Computed values

r²SCAN run on Rh₃Sm₂Ge₅ (Ibam) finished: bulk modulus under hydrostatic loading = 132 GPa